Computed values

PET-MAD-S 1.6 (machine-learned potential) run on cristobalite-like GeSe₂ in No. 122 finished: volume of the unit cell = 336.7 Å³, number of atoms in the cell = 12
DFT (r2SCAN) run on Ag in No. 225 finished: volume of the unit cell = 69.09 Å³, number of atoms in the cell = 4
DFT (LDA) run on BiInS₃ in No. 36 finished: volume of the unit cell (20 atoms) = 509.9 Å³, volume per atom = 25.50 Å³
PET-MAD-S 1.6 (machine-learned potential) run on Cs2AuAsCl6 in Fm-3m finished: volume of the unit cell (Z = 4) = 1130 Å³
DFT (PBEsol) run on Sr₂MoW₃S₁₂ in No. 5 finished: volume of the unit cell = 828.3 Å³, number of formula units Z = 2
OFR2 run on Ag₄Ga in No. 87 finished: volume of the unit cell = 166.0 Å³, number of atoms in the cell = 10
AM05 run on Na₂InI₃ in No. 71 finished: volume of the unit cell (Z = 2) = 446.0 Å³
DFT (r2SCAN) run on TiTa₂C₂ in No. 71 finished: volume of the unit cell (Z = 2) = 127.2 Å³, volume per atom = 12.72 Å³
DFT (PBEsol) run on ScPo in No. 194 finished: volume of the unit cell (Z = 2) = 107.9 Å³
DFT (r2SCAN) run on Sc₂ON in No. 166 finished: volume of the unit cell (hexagonal axes, 12 atoms) = 134.0 Å³, volume per atom = 11.17 Å³
DFT (r2SCAN) run on MgZr₄C₃ in No. 194 finished: volume of the unit cell (16 atoms) = 259.0 Å³
DFT (PBE) run on YMn₆Co₆ in No. 12 finished: volume of the unit cell = 327.6 Å³, number of formula units Z = 2
DFT (r2SCAN) run on Ir3Zn5 in Cmmm finished: volume of the unit cell (16 atoms) = 218.6 Å³
MACE-MPA-0 (machine-learned potential) run on ordered LiIn₀.₅Ga₀.₅O₂ in No. 10 finished: volume of the unit cell = 81.84 Å³, number of atoms in the cell = 8, volume per atom = 10.23 Å³
PET-OMAD-S (machine-learned potential) run on CsBaSbBr6 in P312 finished: volume of the unit cell = 407.0 Å³, number of formula units Z = 1, volume per atom = 45.22 Å³
DFT (PBEsol) run on CrCo5Al4 in P4/mmm finished: volume of the unit cell (10 atoms) = 112.5 Å³